Simulation summary

| formula | symmetry | functional | result |
|---|---|---|---|
| Ru₂MnTa | Fm3̄m, #225 | r²SCAN | shear modulus 106 GPa; Young's modulus 277 GPa |
| Pd₇Ca₃Si₄ | C2/m, #12 | r²SCAN | electrons per atom (filled shells, Pd 4d) 9.4; band centre from the Fermi level (filled shells, Pd 4d) -3.60 eV; electrons per atom (filled shells, Si 3p) 3.1; band centre from the Fermi level (filled shells, Si 3p) -3.41 eV |